Simulation summary

1. BiY3N2 (No. 194): a learned potential energy difference E(lowest other structure found) − E(crystal) with both relaxed by an ML potential instead of DFT -54 meV/atom